First-principles data

We ran DFT-r2SCAN on F6 Po1 Zn1 (R-3) and found that its formation energy is -2.4 eV per atom.
We ran DFT-r2SCAN on Ca3 Ga4 Ni4 (I-43m) and found that its formation energy is -0.5 eV per atom.
When Am1 Ca1 H6 Li2 (Fm-3m) is calculated with DFT-r2SCAN, the formation energy is -0.5 eV per atom.
We ran r2SCAN+rVV10 on strontium thioaluminate (I422) and found that its formation energy is -1.7 eV per atom.
We ran r2SCAN+rVV10 on B2 Be2 Ca1 O6 (R-3) and found that its formation energy is -2.9 eV per atom.
When Ca1 Ge2 Pd2 (P4/nmm) is calculated with DFT-r2SCAN, the formation energy is -0.7 eV per atom.
When Te4 Ti3 (C2/m) is calculated with r2SCAN+rVV10, the formation energy is -0.9 eV per atom.
We ran DFT-PBEsol on As1 Nb1 Ru1 (P-62m) and found that its formation energy is -0.5 eV per atom.
We ran DFT-r2SCAN on Gd1 H2 Ir1 Sn1 (P63/mmc) and found that its formation energy is -0.6 eV per atom.
We ran DFT (LDA) on MnO(OH) (Cm) and found that its formation energy is -1.6 eV per atom. Experimentally, MnO(OH) (monoclinic, P21/c) has a formation enthalpy of -1.5 eV/atom (298 K).
We ran r2SCAN+U on Ba1 Co3 O4 (Pmm2) and found that its formation energy is -1.6 eV per atom.
We ran DFT-r2SCAN on sodium orthovanadate (P21) and found that its formation energy is -2.3 eV per atom. Measurements on Na3VO4 (phase not stated) find a formation enthalpy of -420 kcal/mol (298 K).